DFT results

We ran r²SCAN on AlNaOS [Pmc21, orthorhombic] and found that its electron density-of-states effective mass is 0.36 m_0, its effective density of states in the conduction band at 300 K is 5.3e+18 cm⁻³, its energy separation between the two lowest conduction bands is 1.32 eV, its effective hole mass is 1.9 m_0, its valence-band density-of-states effective mass is 3.5 m_0 and its effective DOS Nv (T = 300 K) is 1.6e+20 cm⁻³.
We ran r2SCAN+rVV10 on cubic germanium telluride (100) covered by tin monoxide (001) and found that its work of separation is 0.30 J m⁻², its closest atomic contact across the interface is 3.66 angstrom and its dipole potential step across the interface is -0.12 eV.
When a Zn_In center in indium tin oxide (In4Sn3O12) [P-1, triclinic] is calculated with the study of a defect (r2SCAN, against HSE06's band edges), the mid-gap defect formation energy in the most favourable chemical-potential limit is 1.70 eV.
When Ia-3 Gd2O3(110) on R3m Sb2TeSe2(0001) is calculated with r2SCAN+rVV10, the work of separation is 0.44 J m⁻² and the closest atomic contact across the interface is 2.60 angstrom.
We ran HSE on Cu10Hg3Cd2Sn5S20 [C2] and found that its calculated band gap with SOC is 0.82 eV.
We ran r2SCAN with HSE06 band edges on a F_Se center in kesterite Ag2GeSe4Zn and found that its zero-phonon line for hole capture in charge state -1 is 0.74 eV, its lattice relaxation energy for hole capture by the -1 charge state is 0.20 eV, its average vibrational quantum for hole capture by a center of charge -1 is 18 meV, its lower-bound Huang-Rhys factor for capture of a hole by the defect with charge -1 is 11.3, its classical energy barrier for hole capture by multiphonon emission at charge -1 is 0.36 eV and its emission maximum assuming radiative hole capture by a center of charge -1 is 0.54 eV.
We ran HSE06 with spin–orbit coupling on the gallium antimonide/AlSb0.875As0.125 heterojunction on GaSb(110) and found that its CBO (AlSb0.875As0.125 − GaSb) is 0.404 eV, its VBO (GaSb − AlSb0.875As0.125) is 0.520 eV, its calculated Eg(GaSb) is 0.593 eV and its calculated Eg(AlAs0.125Sb0.875) is 1.517 eV.
When Ag2BeSnTe4 [I-4] is calculated with AMSET (on r2SCAN's bands), the μn in the cell is 335.6 cm²/Vs and the μh in the photovoltaic cell is 138.8 cm²/Vs.
When the (100) facet of scandium ruthenium silicide (Sc3RuSi3) [Pnma, orthorhombic] (outermost layer Sc, subsurface RuSi) is calculated with r²SCAN, the directionally averaged tensile surface stress is 1.4 N/m.
We ran r2SCAN with spin–orbit coupling on OS2Sr3 [C2/c, monoclinic] and found that its spin splitting of the valence band is 0.00 meV, its linear spin-splitting coefficient for holes is 0.00 eV Å, its conduction-band spin splitting Δc is 0.00 meV and its SOC-induced spin-splitting parameter α (conduction band) is 0.00 eV Å.
When rubidium chloride (110)/cubic lanthanum oxide (110) is calculated with r2SCAN+rVV10 with HSE06 band edges, the VBO (RbCl − La2O3) is -1.57 eV and the CBO (RbCl − La2O3) is -0.19 eV.
When glassy As9S85Se6 is calculated with r2SCAN+rVV10 (remark: a learned potential made the glass), the specific mass is 2.35 g/cm^3.
We ran r²SCAN on intermetallic MgTa3Ru4 [I4/mmm, tetragonal] and found that its NN Ta–Ru separation is 2.69 angstrom and its NN Mg–Ru separation is 2.71 angstrom.
When ScIn2AlN4 [P4/mmm] is calculated with SevenNet-l3i5 (machine-learned potential), the elastic constant C44 is 101.6 GPa, the ν_VRH is 0.279, the vL (polycrystal) is 7.084 km/s, the S-wave velocity of the polycrystalline material is 3.924 km/s and the Debye temperature (elastic) is 572.2 K.
When C8H9BO5 [P-1] is calculated with r2SCAN+rVV10, the energy above the convex hull is 217 meV atom⁻¹, the cohesive energy (E_coh) is 5.08 eV/atom and the volumetric mass density is 1.59 g/cm^3.
When lanthanum gold silicide (LaAu3Si2) [C2/m, monoclinic] is calculated with r²SCAN, the principal EFG component Vzz at the La site is -2.72 ×10²¹ V/m², the La-site field-gradient asymmetry parameter is 0.63, the absolute value of eQV_zz/h at the lanthanum nucleus is 13.5 MHz and the La NQR frequency ν_NQR (highest line) is 2.78 MHz.
When β-OsP4 [P-1, triclinic] (at 600 K) is calculated with r²SCAN, the cutoff frequency for 50% of the phonon heat transport is 74 cm-1 and the cutoff frequency for 90% of the phonon heat transport is 137 cm-1.
When Mg2Ag7 [Cmcm] is calculated with r²SCAN, the calculated band-gap energy is 0.00 eV.
We ran GGA-PBEsol on intermetallic Y2CuZn4Ga3 [P-4m2, tetragonal] and found that its minimum optical phonon frequency ω_min at the Γ point (imaginary modes negative) is 55.23 cm-1.
We ran r²SCAN on cobalt chromium oxide (Co4Cr2O9) [P-3c1, trigonal] and found that its max. atomic moment is 2.28 μ_B, its μ0M is 0.00 T and its energetic preference for ferromagnetism over the lowest-lying alternative ordering is -25 meV per magnetic atom.
When amorphous Si89Zr11 oxynitride with 20% N is calculated with r2SCAN+rVV10 (remark: a learned potential made the glass; this method failed its lab check; its conductivities tend to be low), the AF thermal conductivity at 100 K is 0.415 W/m·K, the AF thermal conductivity at 150 K is 0.593 W/m·K, the AF thermal conductivity at 200 K is 0.721 W/m·K, the AF thermal conductivity at 250 K is 0.816 W/m·K, the AF thermal conductivity at 400 K is 0.988 W/m·K and the AF thermal conductivity at 500 K is 1.05 W/m·K.
We ran HSE on SnGe2Si13 [P-42m] and found that its calculated maximum bandgap in the neighbourhood of the Fermi energy is 0.928 eV and its calculated HOMO-LUMO gap is 0.928 eV.
When scandium titanium oxide (Sc2Ti2O7) [C2/m, monoclinic] (at 600 K) is calculated with r²SCAN, the phonon thermal conductivity along the a axis is 4.0 W/m·K, the κL,b is 3.3 W/m·K and the lattice thermal conductivity along the c axis is 3.4 W/m·K.
When tantalum tungsten boride (TaWB2) [Pmmn, orthorhombic] is calculated with r²SCAN, the formation enthalpy is -0.62 eV/atom.